Simulation summary

1. stannite Cu2ZnGeS4 in I-42m, Li on Zn's site, in the growth that favours it most: r2SCAN with HSE06 band edges formation energy with Fermi level at valence band top (charge 0) 0.80 eV, formation energy with Fermi level at valence band top (charge -1) 0.88 eV
2. Br6CsLiPb2 in R3: r2SCAN+rVV10 mean Bader basin volume (Cs) 40.4 Å³, mean Bader basin volume (Li) 4.3 Å³, mean Bader basin volume (Pb) 25.8 Å³, mean Bader basin volume (Br) 42.0 Å³
3. AcF6Sc in R-3, H_i center, optimal growth conditions for forming the defect: r2SCAN with HSE06 band edges formation energy with Fermi level in mid gap 0.60 eV
4. orthorhombic Sb2Se3(101) on top of tetragonal Ba2ZrO4(001): r2SCAN+rVV10 work of separation 0.30 J/m², shortest distance across 2.94 Å, interface dipole 1.10 eV